First-principles data

We ran HSE06+SOC on holes in YZnPO in No. 166 and found that its Seebeck coefficient at 900 K (doping 1e+18 per cm³) is 641 μV/K, its Seebeck coefficient at 900 K (doping 1e+19 per cm³) is 442 μV/K, its Seebeck coefficient at 900 K (doping 1e+20 per cm³) is 246 μV/K and its Seebeck coefficient at 900 K (doping 1e+21 per cm³) is 67 μV/K.

We ran r²SCAN on the Hf-Ir-Zn compound Hf3IrZn2 in No. 164 and found that its width of hyperbolic range is 0.00 eV and its mean interband ε2 from 800 to 2500 nm is 36.